First-principles data

At the r²SCAN+rVV10 level, CsSnBrCl2 [#127] shows a magnetic moment per formula unit of 0.00 μB.
At the MVS level, TiTaMn4 [#164] (remark: doubtful; another spin order may be lower) shows a magnetic moment of 4.84 μB per formula unit.